N4Na2NbV (P4mm, no. 99)
functional: DFT-r2SCAN
density ρ: 3.68 g/cm3
cohesive energy of the solid: 4.96 eV per atom